First-principles data

Compound, Symmetry, Theory, Remark, Result
ZrGa2, I4/mmm, DFT-r2SCAN, -, magnetic moment 0.00 μB per formula unit
Fe3Ni3Pd2, "Cmmm, #65", LAK, another spin order may be lower, magnetic moment 12.08 μB per formula unit
TlBa2NbO6, "Fm-3m, #225", DFT-PBE, -, net magnetisation per formula unit 0.00 μB
Tl2SrMoO5, I4mm, DFT-r2SCAN, -, total magnetic moment 0.00 μB/formula unit
As2S5, P21/c, r2SCAN+rVV10, -, net moment per formula unit 0.00 μB
CoWO3(SeO4), "P21/c, #14", r2SCAN+U+rVV10, the magnetic order is undecided, total spin moment per formula unit 0.00 μB
Li2BaPt, "Pmmn, #59", DFT-r2SCAN, -, total spin moment per formula unit 0.00 μB
NdRuAsO, "P4/nmm, #129", mBEEF, other calculations of this phase find no net moment, magnetic moment 3.02 μB per formula unit
Sr3Mo4O13, "I4/mmm, #139", DFT-r2SCAN, -, magnetic moment 0.00 μB per formula unit
Mg5Ni9P7, "P-6, #174", DFT-r2SCAN, -, total spin moment 0.00 μB/formula unit
zinc-blende beryllium sulfide, -, r2SCAN+rVV10, -, magnetic moment 0.00 μB per formula unit
NH4GeCl3, "Pna21, #33", r2SCAN+rVV10, -, total magnetic moment per formula unit 0.00 μB
BaAgSn, "P-6m2, #187", DFT-r2SCAN, -, net magnetic moment 0.00 μB per formula unit
Sc5O7, "C2/m, #12", DFT-r2SCAN, -, net magnetic moment 0.00 μB per formula unit
orthorhombic perovskite ScVO3, -, SOGGA, other calculations of this phase find no net moment, net moment per formula unit 2.0 μB
HoFe2Ge2, "I4/mmm, #139", DFT-r2SCAN, 4f moments left out, magnetic moment 5.27 μB per formula unit